Ti₂TaGe₂ [#127]
functional: DFT-r2SCAN
bulk resistivity times mean free path along the axis where the product is largest: 22.6 ×10⁻¹⁶ Ω m²

FePd₂Ag [#160]
functional: DFT-r2SCAN
bulk resistivity times mean free path along the axis where the product is largest: 16.2 ×10⁻¹⁶ Ω m²
transport spin polarization P_t: 32 %

Y₂Rh₃CuGa₄ [#115]
functional: DFT-r2SCAN
bulk resistivity times mean free path along the axis where the product is largest: 25.3 ×10⁻¹⁶ Ω m²